SrLaAu2 in P4/mmm; DFT (r2SCAN); wavelength at the reflectance minimum 430 nm; reflectivity at the dip wavelength 18 %
Cs$_{4}$Cu$_{6}$S$_{5}$ in P31m, trigonal; r2SCAN+rVV10; VB1–VB2 splitting 0.00 eV
CdGaF$_{5}$·7H$_{2}$O in P-1, triclinic; hybrid DFT (HSE06); computed band gap 6.64 eV
ordered Cd$_{0.8}$Zn$_{0.2}$O in R3m, rhombohedral; r2SCAN with spin–orbit coupling (remark: The undoped crystal's own electrons and holes change the coefficient by 10 μV/K or more up to 10¹⁹ per cm³ at 300 K, up to 10²⁰ at 600 K and up to 10²⁰ at 900 K, and the second set's often at heavier doping and lower temperature too. Those values, of which some even have their sign reversed, hang on the gap, and on giving electrons and holes the same relaxation time. r2SCAN usually makes a gap too narrow); intrinsic a-axis conductivity per unit relaxation time (σ$_{a}$/τ) at T = 300 K 0.20 ×10¹⁸ per Ω m s; intrinsic a-axis conductivity per unit relaxation time (σ$_{a}$/τ) at T = 600 K 1.2 ×10¹⁸ per Ω m s; intrinsic a-axis conductivity per unit relaxation time (σ$_{a}$/τ) at T = 900 K 2.7 ×10¹⁸ per Ω m s; relaxation-time-normalized electrical conductivity of the undoped crystal parallel to the c axis at 300 K 0.18 ×10¹⁸ per Ω m s; relaxation-time-normalized electrical conductivity of the undoped crystal parallel to the c axis at 600 K 1.1 ×10¹⁸ per Ω m s; relaxation-time-normalized electrical conductivity of the undoped crystal parallel to the c axis at 900 K 2.7 ×10¹⁸ per Ω m s